When K2CaThSe4 in P2/m is calculated with r2SCAN+rVV10, the energy above the convex hull is 8 meV per atom, the cohesive energy is 4.62 eV/atom, the theoretical density is 4.57 g cm⁻³ and the formation energy per atom including spin-orbit coupling is -1.965 eV/atom.

We ran r2SCAN meta-GGA on Sc₂Fe₃Ge in P6₃/mmc, #194 and found that its bulk modulus B is 121 GPa.

We ran r2SCAN+rVV10 on Bi₂MgMnSe₄Br₂ in C2/m, #12 and found that its conduction-band effective mass is 0.40 m0.

When a neutral H interstitial in MgHfNi4 in F-43m (24-atom cell) is calculated with HISS, the density of states within about 0.4 eV of the Fermi energy is 0.422 states/eV per atom.

We ran r2SCAN meta-GGA on Zr₄MoCu₃ in P4/mmm, #123 and found that its per-atom electron population of the occupied Zr(4d) states is 3.2, its centre of gravity of the occupied Zr 4d states with respect to the Fermi energy is -1.90 eV, its per-atom electron population of the occupied Mo(4d) states is 5.5, its centre of gravity of the occupied Mo 4d states with respect to the Fermi energy is -1.57 eV, its per-atom electron population of the occupied Cu(3d) states is 9.6 and its centre of gravity of the occupied Cu 3d states with respect to the Fermi energy is -3.30 eV.

When AlLaPt in P4/nmm, #129 is calculated with DFT (PBEsol), the electrical resistivity at 300 K is 50.1 micro-ohm cm.

When MoNi₄ in I4/m, #87 is calculated with r2SCAN meta-GGA, the rms thermal displacement of Mo atoms parallel to c at 298 K is 0.055 Å, the r.m.s. amplitude of thermal vibration of Mo transverse to the c-axis at T = 298 K is 0.057 Å, the rms thermal displacement of Ni atoms parallel to c at 298 K is 0.064 Å and the r.m.s. amplitude of thermal vibration of Ni transverse to the c-axis at T = 298 K is 0.064 Å.

We ran WC on MgSiO₃ in R32, #155 and found that its orientationally averaged effective hole mass (harmonic average) is 2.732 m0.

We ran r2SCAN meta-GGA on La₂Ga₆Al in Amm2, #38 and found that its theoretical density is 5.80 g cm⁻³, its decomposition energy ΔEd (compound minus competing phases) is 238 meV per atom, its cohesive energy is 3.54 eV/atom and its DOS at the Fermi level is 0.66 per eV per atom.

When HfNi₆Sn in P4/mmm, #123 is calculated with r2SCAN meta-GGA, the ρλ product along the least favorable axis is 34.1 ×10⁻¹⁶ Ω m².

We ran a dielectric-dependent hybrid+SOC on the NaTaₓNb₁₋ₓO₃ (x = 0.25)/KNbO₃ heterojunction on KNbO₃(001) and found that its Ev(NaTa₀.₂₅Nb₀.₇₅O₃) - Ev(KNbO₃) is 0.011 eV, its calculated bandgap of NaTa₀.₂₅Nb₀.₇₅O₃ is 3.209 eV and its calculated bandgap of KNbO₃ is 2.889 eV.

We ran r2SCAN+U on ZnNiScO₄ in C2/c, #15 (temperature: 300 K) and found that its 100 × F_cubic/F_harmonic at classical thermal displacements is 17, its 100 × τ_4ph⁻¹/τ_total⁻¹ for heat-carrying modes is 4 and its off-diagonal contribution to lattice thermal conductivity in percent is 3.

When Na[B(OH)₃][B₃O₃F₂(OH)₂] in P1̄, #2 is calculated with r2SCAN shifted to the HSE06 gap, the refractive index extrapolated to infinite wavelength is 1.44, the high-frequency dielectric constant is 2.09, the n(589 nm) is 1.45, the zero-frequency electronic birefringence Δn(0) is 0.105, the birefringence (λ = 589 nm) is 0.107 and the Vd is 93.

We ran r2SCAN with HSE06 band edges on a missing lanthanum atom (v_La) in La₄Al₂O₉ in P2₁/c, #14 (at (0.17, 0.63, 0.57) on a 4e lattice site) (remark: further charges may be stable) and found that its no. of unpaired electrons for defect charge +2 is 1, its no. of unpaired electrons for defect charge +1 is 0.00, its no. of unpaired electrons for defect charge 0 is 1 and its no. of unpaired electrons for defect charge -3 is 0.00.

When Sr2CoNbO6 in Fm-3m is calculated with HSE06 hybrid DFT (remark: doubtful: two programs disagree under PBEsol), the calculated band-gap energy is 3.71 eV.

We ran r2SCAN+rVV10 on C₅H₃BrN₂S in P2₁/c, #14 and found that its EFG Vzz (S) is 19.0 ×10²¹ V/m², its EFG asymmetry parameter η at the S site is 0.90, its magnitude of e²qQ/h at the S site is 31.8 MHz, its highest S NQR frequency is 17.9 MHz, its EFG Vzz (Br) is 79.2 ×10²¹ V/m² and its EFG asymmetry parameter η at the Br site is 0.02.

We ran r2SCAN+U on NiMoO(PO4)2 in Pnma and found that its valence band edge splitting ΔEv between spin channels is 0.20 eV and its spin splitting between the conduction band edges is 0.10 eV.

When SrAl in P63/mmc is calculated with r2SCAN+rVV10, the PDOS(EF) of strontium 4d orbitals per eV per atom of Sr is 0.43 and the PDOS(EF) of aluminum 3p orbitals per eV per atom of Al is 0.24.

When In₁₅IrV₁₅AsO₆₄ in P1, #1 is calculated with r2SCAN meta-GGA, the ΔHf is -2.15 eV/atom.

When R-3m Pt2Te3(0001) on I4/mmm Sr4P2O(001) is calculated with r2SCAN+rVV10 (remark: this method failed a lab check: work of separation), the ideal work of separation (W_sep) is 0.59 J/m^2.

We ran r2SCAN meta-GGA on Ca₇BeNb₈F₄₈ in P1, #1 (remark: the magnetic order is undecided) and found that its maximum local magnetic moment is 0.55 Bohr magnetons, its saturation magnetisation μ_0M_s is 0.08 T and its energy of the lowest non-ferromagnetic order relative to the ferromagnetic state is 0.0 meV per magnetic atom.

When Li₂AgI₃ in Cmc2₁, #36 is calculated with optB88-vdW, the cell volume per atom is 34.3 Å^3/atom.

We ran r2SCAN+rVV10 on Cs₃Np₃SnS₈ in R3̄m, #166 and found that its EFG Vzz (Cs) is -14.7 ×10²¹ V/m², its EFG asymmetry parameter η at the Cs site is 0.48, its magnitude of e²qQ/h at the Cs site is 1.22 MHz and its highest Cs NQR frequency is 0.256 MHz.

We ran r2SCAN meta-GGA on GaCrS₃ in Pnma, #62 and found that its conduction-band effective mass is 3.80 m0.